Calculated properties

| Compound | Symmetry | Functional | Result |
|---|---|---|---|
| LuFe4B | #191 | DFT-PBE | conventional cell volume 151.9 Å³; number of atoms in the cell 12 |
| ordered Cs0.25Rb0.5Li0.25F | #44 | DFT-PBEsol | volume of the unit cell (16 atoms) 318.9 Å³; volume per atom 19.93 Å³ |
| Y5Sc4Rh4 | #87 | PET-OMat-S (machine-learned potential) | unit-cell volume 596.2 Å³; number of formula units Z 2 |
| chalcopyrite BeSiAs2 | - | DFT-PBE | conventional cell volume (Z = 4) 308.6 Å³ |